Simulation summary

Within r²SCAN, LaZn2AlGe (P4/nmm) is found to have an energy above the convex hull of 0.0 meV/atom, an atomisation energy per atom of 3.42 eV/atom, a density of states at the Fermi level of 0.22 per eV per atom, a bare electronic specific heat coefficient γ of 2.55 mJ/(mol K²) and a volumetric mass density of 6.26 g/cm3.
stannite Cu₂CdSiTe₄ was studied in r²SCAN, where its minimum optical phonon frequency ω_min at the Γ point (imaginary modes negative) equals 45.24 cm^-1, its directionally averaged linear coefficient of thermal expansion (CTE) at 300 K equals 9.429 ppm/°C, its mean Gruneisen parameter ⟨γ⟩ (300 K) equals 1.063, its molar heat capacity at constant pressure and 300 K equals 191.84 J/(mol K) and its absolute entropy at 298.15 K equals 325.20 J/(mol K).
intermetallic TiWMoCr (F4̄3m) was studied in r²SCAN, where its energy above the convex hull equals 102 meV/atom, its atomisation energy per atom equals 5.43 eV/atom, its density of states at the Fermi level equals 0.79 per eV per atom, its bare electronic specific heat coefficient γ equals 7.48 mJ/(mol K²), its volumetric mass density equals 10.54 g/cm3 and its E_form (SOC) equals 0.020 eV/atom.
Pb₂BiNbO₆ (lead bismuth niobium oxide) (P4/mmm) was studied in PBEsol+DMFT, where its electronic specific-heat coefficient γ equals 4.32 mJ/(mol K²).
Ag₂PSe₄ (Cmcm) was studied in r²SCAN, where its energy above the convex hull equals 102 meV/atom, its atomisation energy per atom equals 2.80 eV/atom, its density of states at the Fermi level equals 0.55 per eV per atom, its bare electronic specific heat coefficient γ equals 9.10 mJ/(mol K²) and its volumetric mass density equals 5.52 g/cm3.
CaMn₄Ge₆ (calcium manganese germanide) (I4̄2m) was studied in PBEsol+DMFT, where its electronic specific-heat coefficient γ equals 114.8 mJ/(mol K²).
Within PBEsol+DMFT, intermetallic TiZnIn (P6₃/mmc) is found to have an electronic specific-heat coefficient γ of 4.389 mJ/(mol K²).
Within r²SCAN, LaGaSnGe (lanthanum gallium tin germanide) (Pmmm) is found to have an energy above the convex hull of 148 meV/atom, an atomisation energy per atom of 3.97 eV/atom, a density of states at the Fermi level of 0.42 per eV per atom, a bare electronic specific heat coefficient γ of 3.96 mJ/(mol K²), a volumetric mass density of 6.98 g/cm3 and an E_form (SOC) of -0.498 eV/atom.